## rhombohedral Sc8CAs3Te4 (R-3m)
r2SCAN results
electrons per atom (filled shells, Sc 3d): 1.8
electrons per atom (filled shells, C 2p): 3.6
band centre from the Fermi level (filled shells, C 2p): -2.60 eV
electrons per atom (filled shells, As 4s): 1.6
band centre from the Fermi level (filled shells, As 4s): -11.45 eV
electrons per atom (filled shells, As 4p): 4.1

## orthorhombic NiSr2 (Pnma)
r²SCAN+rVV10 results
field gradient Vzz (Ni): -1.86 ×10²¹ V/m²
field gradient's asymmetry (Ni): 0.53
quadrupole coupling size (Ni): 7.28 MHz
highest NQR line (Ni): 3.80 MHz

## hexagonal Zn5Au (P-62m), external pressure of 7.5 GPa
r2SCAN results
lowest optical phonon at the zone centre (negative if imaginary): 100.2 cm⁻¹

## orthorhombic Ti4ZrSr5O15 (Cmmm)
r2SCAN results
electron density of states mass: 2.4 m_e
effective density of conduction states at 300 K: 9.3e+19 per cm³
distance to the next conduction band: 0.00 eV
hole mass: 2.3 m_e
hole density of states mass: 3.9 m_e
effective density of valence states at 300 K: 1.9e+20 per cm³

## La5Y2Ga7O21 (R3)
r2SCAN results
electronic permittivity: 4.52
lowest optical vibration at Γ: 57 cm⁻¹
highest vibration at Γ, with the longitudinal shift: 719 cm⁻¹
mean frequency of the polar vibrations: 128 cm⁻¹

## Au3In3BiSb2 (P3m1), (11-20) surface, 9.3 Å film
r2SCAN results
remark: doubtful
density of states within about 0.2 eV of the Fermi level: 0.356 states/eV per atom

## monoclinic V3MnO9 (C2/c)
r²SCAN+U results
field gradient Vzz (Mn): -2.77 ×10²¹ V/m²
field gradient's asymmetry (Mn): 0.48
quadrupole coupling size (Mn): 22.1 MHz
highest NQR line (Mn): 6.37 MHz

## orthorhombic sodium triniobate (Ibam), neutral O vacancy (VO)
r2SCAN results
change of the net moment by a vacancy: 0.00 μB